Sc₂NiSi (P2₁/m) was studied in DFT (r2SCAN), where its H₂ mass uptake (step 1) equals 0.25 %.